Computed values

We ran SevenNet-0+D3(BJ) (machine-learned potential) on BaS2O6 (R3) and found that its volume of the conventional unit cell (hexagonal axes, 27 atoms) is 512.6 Å³.

We ran SCAN on CsNbCl6 (cesium hexachloroniobate(V)) (F-43m) and found that its volume of the conventional unit cell is 1065 Å³ and its number of formula units Z is 4.

We ran MACE-MPA-0 (machine-learned potential) on Co3Si2 (R-3m) and found that its volume of the conventional unit cell (hexagonal axes, Z = 6) is 359.3 Å³ and its volume per atom is 11.98 Å³.

When LiNO3 (lithium nitrate) (R3m) is calculated with r2SCAN+D3(BJ), the volume of the conventional unit cell (hexagonal axes) is 159.8 Å³, the number of atoms in the cell is 15 and the volume per atom is 10.65 Å³.

When ScIrZn2 (Fm-3m) is calculated with GGA-PBEsol, the volume of the conventional unit cell is 235.8 Å³, the number of formula units Z is 4 and the volume per atom is 14.74 Å³.

When RuNbO4 (Cmmm) is calculated with GGA-PBEsol, the volume of the conventional unit cell is 132.5 Å³ and the number of atoms in the cell is 12.

When SrPb3 (Pm-3m) is calculated with PET-OMAD-S (machine-learned potential), the volume of the conventional unit cell is 120.8 Å³ and the number of formula units Z is 1.

We ran WC on PtAgF4 (C2/m) and found that its volume of the conventional unit cell is 181.5 Å³ and its number of atoms in the cell is 12.

When CuGa3P2Te2 (P-4m2) is calculated with PET-OMat-S+D3(BJ) (machine-learned potential), the volume of the conventional unit cell (8 atoms) is 186.8 Å³.

When Ag3Au3Sn2 (R3m) is calculated with PET-OMat-S (machine-learned potential), the volume of the conventional unit cell (hexagonal axes, Z = 3) is 474.9 Å³.

When Mo3O3N (P63/m) is calculated with GGA-PBEsol, the volume of the conventional unit cell is 166.2 Å³ and the number of formula units Z is 2.

We ran SCAN on Ga-III (I4/mmm) and found that its volume of the conventional unit cell is 34.81 Å³ and its number of atoms in the cell is 2.